First-principles data

We ran r²SCAN+U on AgMnF4 in P21/c and found that its Ag 4d orbital occupancy per atom is 9.9, its centroid of the occupied Ag 4d PDOS (E_VBM = 0) is -1.03 eV, its Mn 3d orbital occupancy per atom is 4.8, its centroid of the occupied Mn 3d PDOS (E_VBM = 0) is -4.20 eV, its F 2p orbital occupancy per atom is 5.7 and its centroid of the occupied F 2p PDOS (E_VBM = 0) is -4.54 eV. When trigonal Cd4BeTe5 in P3m1 is calculated with r²SCAN+rVV10, the mass density is 5.66 g/cm³, the E_hull (compound itself excluded from the hull) is 62 meV per atom and the energy of cohesion is 2.62 eV/atom. When tetragonal RuPt4Al2 in I4mm is calculated with DFT-HSE06, the calculated band-gap energy is 0.00 eV. When a (01-12)-oriented surface of dolomite CaMg(CO3)2 in R-3 (top layer C, then O, from the bulk band edges) is calculated with DFT-r2SCAN, the CBM depth below vacuum is 2.01 eV. We ran r²SCAN shifted to the HSE06 gap on trigonal PbUZrO6 in P-31c and found that its static refractive index n(0) is 2.13, its ε_inf is 4.53, its refractive index at a wavelength of 589 nm is 2.20, its optical birefringence (λ → ∞) is 0.145, its birefringence Δn at 589 nm is 0.153 and its V_d is 21. We ran r²SCAN+U on tetragonal NiPdO2 in I4122 and found that its K_0 is 166 GPa. We ran DFT-r2SCAN on tetragonal Co2ZnGa2 in P4/mbm and found that its Curie point is 311 K, its mean-field ordering temperature is 419 K, its paramagnetic Curie temperature θ_p is 419 K and its magnon bandwidth is 469 meV. We ran rVV10 on Sn2TaSe4Te2 in C2/m (-1% biaxial strain in the (001) plane) and found that its DOS within ~0.2 eV of E_F is 0.503 states/eV per atom, its energy relative to the unstrained structure is 0.904 meV per atom and its mean in-plane stress σ_∥ (positive = tensile) is -0.522 GPa.